DFT results

Al-W-Mo compound Al₃W₂Mo in P2/m, monoclinic by DFT-PBEsol → electronic density of states near the Fermi level (within about 0.2 eV) 0.588 states/eV per atom, Voigt–Reuss–Hill shear modulus 65.27 GPa, Young's modulus (Voigt–Reuss–Hill average) 174.7 GPa, Voigt-Reuss-Hill Poisson ratio ν_VRH 0.338, longitudinal sound velocity v_l (polycrystalline) 5.208 km s⁻¹, polycrystalline shear wave velocity 2.575 km s⁻¹
V4GeSiN2 in P-6m2 by DFT (LDA) → electronic density of states near the Fermi level (within about 0.2 eV) 0.827 states/eV per atom